First-principles data

Compound, Symmetry, Functional, Result
ScHfIrCu, F-43m, BLYP+SOC, volume of the unit cell (Z = 4) 286.5 Å³; volume per atom 17.91 Å³
Bi₂K₂MgSr, "Pmc2₁, No. 26", r2SCAN+rVV10, volume of the unit cell (12 atoms) 420.5 Å³
CrTiHfN3, P3m1, PET-OMat-S (machine-learned potential), volume of the unit cell (6 atoms) 60.13 Å³
O₅TiW, "I4mm, No. 107", LDA+U, volume of the unit cell 241.5 Å³; number of atoms in the cell 14
CdF₂H₂O₂Sr, "Pm, No. 6", SevenNet-0 (machine-learned potential), volume of the unit cell 108.0 Å³; number of atoms in the cell 8
Pt4B, R-3m, r²SCAN, "volume of the unit cell (hexagonal axes, Z = 6) 424.9 Å³"
Se₄SnZr, "P4̄m2, No. 115", LDA, volume of the unit cell 144.2 Å³; number of atoms in the cell 6
InSc₄Se₈Tl₃, "R3̄m, No. 166", r²SCAN, "volume of the unit cell (hexagonal axes, 48 atoms) 1248 Å³"
As₄BIn₅PSb, "Pm, No. 6", PBE, volume of the unit cell 326.0 Å³; number of formula units Z 1; volume per atom 27.17 Å³
LiTl11Pa4F32, Amm2, PBE0, volume of the unit cell (96 atoms) 1836 Å³
Td-Te₂W, -, PBE+D3(BJ), volume of the unit cell 296.6 Å³; number of atoms in the cell 12
Ag₃Bi, "Pm3̄m, No. 221", WC, volume of the unit cell 80.00 Å³; number of formula units Z 1; volume per atom 20.00 Å³
Ba₃NP, "Pm3̄m, No. 221", revTPSS, volume of the unit cell 159.1 Å³; number of formula units Z 1; volume per atom 31.82 Å³
Mn4CoAl5, P4/mmm, PBEsol, volume of the unit cell (10 atoms) 124.3 Å³
C₁₄H₁₁F₆N₂OP, "P1̄, No. 2", r2SCAN+rVV10, volume of the unit cell 694.4 Å³; number of atoms in the cell 70
Mo2BC, Cmcm, BEEF-vdW, volume of the unit cell (16 atoms) 167.0 Å³; volume per atom 10.44 Å³
SnYZr, "P4/nmm, No. 129", r²SCAN, volume of the unit cell (Z = 2) 157.8 Å³
BeLiO₄P, "P2₁/c, No. 14", r²SCAN, volume of the unit cell (28 atoms) 277.5 Å³; volume per atom 9.910 Å³
Ca₂CdH₆, "Fm3̄m, No. 225", r²SCAN, volume of the unit cell 404.9 Å³; number of atoms in the cell 36; volume per atom 11.25 Å³
Gd₂Mg₃Tl₃, "Fmmm, No. 69", LDA, volume of the unit cell (32 atoms) 753.3 Å³; volume per atom 23.54 Å³
Cs3Nb2Br9, P63/mmc, r2SCAN+rVV10, volume of the unit cell 926.5 Å³; number of atoms in the cell 28
O₆SrV₂, "C2/m, No. 12", r²SCAN, volume of the unit cell 235.5 Å³; number of atoms in the cell 18
InO₂Y, "Pmmm, No. 47", SevenNet-0 (machine-learned potential), volume of the unit cell (Z = 1) 58.77 Å³
SiU₂, "Cmcm, No. 63", r²SCAN, volume of the unit cell (Z = 4) 238.6 Å³; volume per atom 19.88 Å³